Computed values

crystal, space group, case, method, remark, result, experimental value
Sc₃Y₄S₈, "C2/m, no. 12", -, r2SCAN meta-GGA, -, formation energy relative to the convex hull 39 meV/atom; cohesive energy per atom 5.72 eV atom⁻¹; DOS at EF 0.36 per eV per atom; unenhanced Sommerfeld coefficient γ 12.8 mJ/(mol K²); volumetric mass density 3.97 g/cm^3, -
NiTaTe₂, "Pmna, no. 53", "2D sheet, 1 layer", PBEsol+DMFT, -, linear specific heat coefficient γ 5.468 mJ/(mol K²), -
ZnAg₂Sc₃, "P3̄m1, no. 164", -, r2SCAN meta-GGA, -, formation energy relative to the convex hull 7 meV/atom; cohesive energy per atom 3.52 eV atom⁻¹; DOS at EF 0.66 per eV per atom; unenhanced Sommerfeld coefficient γ 9.30 mJ/(mol K²); volumetric mass density 5.91 g/cm^3, -
amorphous In70Si21Zn9 oxide, -, -, r2SCAN+rVV10, a learned potential made the glass, phonon entropy Sph (T = 300 K) 2.48 k_B per atom; zero-point energy 70.4 meV/atom, -
Pt₃Sr₂Ge, "R3̄m, no. 166", -, r2SCAN meta-GGA, -, formation energy relative to the convex hull 97 meV/atom; cohesive energy per atom 4.96 eV atom⁻¹; DOS at EF 0.50 per eV per atom; unenhanced Sommerfeld coefficient γ 7.08 mJ/(mol K²); volumetric mass density 11.54 g/cm^3; formation energy with SOC -0.841 eV atom⁻¹, -
SrScPt, P4/nmm, -, "r2SCAN+rVV10, harmonic", -, "upper-to-lower edge frequency ratio of the lowest phonon band gap (r2SCAN, 1 if no gap) 1.08; DFT-r2SCAN zero point energy 22.7 meV/atom; vibrational entropy S_vib at 298 K (r2SCAN) 130.2 J/(mol K)", -
Sn₂NbTaY₂, "P4̄m2, no. 115", +1.5% shear strain between [110] and [001], PBEsol+DMFT, -, linear specific heat coefficient γ 19.062 mJ/(mol K²), -
Ni2N, P4/mmm, -, "PBEsol, harmonic, at constant volume", -, harmonic Cv(298 K) from PBEsol 61.2 J/(mol K), -
AuRh₄Ca₂Sb₃, "P4̄m2, no. 115", -, r2SCAN meta-GGA, -, formation energy relative to the convex hull 76 meV/atom; cohesive energy per atom 4.36 eV atom⁻¹; DOS at EF 0.57 per eV per atom; unenhanced Sommerfeld coefficient γ 13.3 mJ/(mol K²); volumetric mass density 8.47 g/cm^3; formation energy with SOC -0.663 eV atom⁻¹, -
K₃BAs₂, "C2/c, no. 15", -, r2SCAN+rVV10, -, CV at 50 K 68.4 J/(mol K); CV at 100 K 105.0 J/(mol K); CV at 200 K 127.8 J/(mol K); CV at 298 K 136.2 J/(mol K); CV at 600 K 144.6 J/(mol K); CV at 1000 K 147.6 J/(mol K), -
SnPd₅Ca₂, "I4mm, no. 107", -, r2SCAN meta-GGA, -, formation energy relative to the convex hull 71 meV/atom; cohesive energy per atom 4.13 eV atom⁻¹; DOS at EF 0.25 per eV per atom; unenhanced Sommerfeld coefficient γ 4.80 mJ/(mol K²); volumetric mass density 8.41 g/cm^3; formation energy with SOC -0.630 eV atom⁻¹, -
Li2CrF6, P21/c, -, r2SCAN+U, -, S_vib at 50 K 9.0 J/(mol K); S_vib at 100 K 39.6 J/(mol K); S_vib at 200 K 114.3 J/(mol K); S_vib at 298 K 180.0 J/(mol K); S_vib at 600 K 317.7 J/(mol K); S_vib at 1000 K 428.4 J/(mol K), -
SnTi₄C₂Se, "P6̄m2, no. 187", at 20 GPa, PBEsol+DMFT, -, linear specific heat coefficient γ 7.680 mJ/(mol K²), -
MoBe12, I4/mmm, -, r2SCAN meta-GGA, -, formation energy relative to the convex hull 0.0 meV/atom; cohesive energy per atom 4.07 eV atom⁻¹; DOS at EF 0.12 per eV per atom; unenhanced Sommerfeld coefficient γ 3.8 mJ/(mol K²); volumetric mass density 3.11 g/cm^3, density 3.03 g/cm³ (X-ray density)
Mo₂LaRbO₈, "P4/nnc, no. 126", -, r2SCAN meta-GGA, -, S_vib at 50 K 34 J/(mol K); S_vib at 100 K 100 J/(mol K); S_vib at 200 K 212 J/(mol K); S_vib at 298 K 298 J/(mol K); S_vib at 600 K 475 J/(mol K); S_vib at 1000 K 620 J/(mol K), -
Ag₂RhMg, "P4/mmm, no. 123", -, r2SCAN meta-GGA, -, formation energy relative to the convex hull 97 meV/atom; cohesive energy per atom 3.36 eV atom⁻¹; DOS at EF 0.45 per eV per atom; unenhanced Sommerfeld coefficient γ 4.24 mJ/(mol K²); volumetric mass density 8.83 g/cm^3, -